DFT results

formula & functional & remark & result \\
\hline
amorphous B$_{0.164}$C$_{0.836}$:H (33 at.% H, density 2.242 g/cm³) & r²SCAN+rVV10 & a learned potential made the glass; the glass is under strong stress & vibrational entropy (300 K) 0.556 k_B per atom; energy of zero-point motion 211 meV atom⁻¹ \\
ThCr2Si2-type Co$_{2}$SrSi$_{2}$ & PET-OMat, by thermodynamic integration & - & melting temperature from a universal interatomic potential 1510 K; melting enthalpy ΔH$_{m}$ from a foundation-model potential 117.5 kJ/mol; volume change on melting (universal potential) 10.0 % \\